Calculated properties

When tetragonal BaSr2CaPd intermetallic (space group No. 123) is calculated with DFT-r2SCAN, the CIELAB lightness L* is 77, the CIELAB a* is -2, the yellowness (b*) is 3 and the C*ab is 4.

When monoclinic La6SiAs2Se3 (space group No. 12) is calculated with r2SCAN+rVV10, the CIELAB lightness L* is 58, the CIELAB a* is -3, the yellowness (b*) is -6 and the C*ab is 7.